Computed values

Crystal	Space group	Theory	Result
rhombohedral Al<sub>2</sub>NiGeO<sub>6</sub>	#146	r2SCAN+U	Néel temperature T<sub>N</sub> 3.0 K; mean-field ordering temperature 4.1 K; Curie–Weiss θ 1.3 K; spin-wave bandwidth 1.6 meV; maximum spin-wave velocity 0.24 km s⁻¹
cubic CrInCs<sub>2</sub>F<sub>6</sub>	#225	r2SCAN+U	Néel temperature T<sub>N</sub> 1.3 K; mean-field ordering temperature 2.0 K; Curie–Weiss θ -4.8 K; spin-wave bandwidth 0.59 meV
rhombohedral V<sub>2</sub>GeN	#166	r2SCAN meta-GGA	Néel temperature T<sub>N</sub> 791 K; mean-field ordering temperature 1050 K; Curie–Weiss θ -594 K; spin-wave bandwidth 423 meV; maximum spin-wave velocity 140 km s⁻¹; minimum spin-wave velocity 72 km s⁻¹
orthorhombic CrAlMgS<sub>4</sub>	#74	r2SCAN meta-GGA	Néel temperature T<sub>N</sub> 54 K; mean-field ordering temperature 111 K; Curie–Weiss θ 59 K; spin-wave bandwidth 39 meV; maximum spin-wave velocity 4.1 km s⁻¹; minimum spin-wave velocity 1.8 km s⁻¹